We ran r2SCAN on La5RuIr2 (Cm) and found that its density of states at the Fermi level is 0.50 per eV per atom.
When Ag4AuZn4 (I4/mmm) is calculated with r2SCAN, the formation enthalpy is -0.1 eV atom⁻¹.
When Cs2LiCaCl5 (Cmc21) is calculated with r²SCAN+rVV10, the V_zz(Li) is 0.121 ×10²¹ V/m², the Li quadrupolar asymmetry parameter η_Q is 0.54, the Li quadrupolar coupling magnitude is 0.117 MHz, the highest Li NQR frequency is 0.061 MHz, the V_zz(Ca) is 1.93 ×10²¹ V/m² and the Ca quadrupolar asymmetry parameter η_Q is 0.84.
When a dilute Ir solute in Zr5C4 (R-3m) is calculated with r2SCAN, the solution energy of Ir is 0.80 eV, the iridium solution energy E_sol at saturation is 2.65 eV and the Ir solute misfit volume ΔV is 12.3 Å^3.
We ran r2SCAN on V64IrSi31C32 (P-6m2) (no spin) and found that its formation enthalpy is -0.6 eV atom⁻¹.
When GdPd (Cmcm) is calculated with r2SCAN, the compression modulus is 85 GPa.
When a neutral Al vacancy (next to 6 Al, 1 Pt and 7 Rh) in Rh5PtAl6 (Cmmm) (36-atom cell, from the pure elements) is calculated with MACE-MPA-0 (machine-learned potential), the formation energy E_f is 2.2 eV.
We ran a learned potential on Al2O3-Ta2O5-SiO2 glass (27.3 mol% Ta2O5 and 18.2 mol% SiO2, balance Al2O3) and found that its mass per unit volume is 4.500 g/cm3, its atomic number density ρ_0 is 75.064 atoms/nm³ and its mean coordination of the cations is 4.676.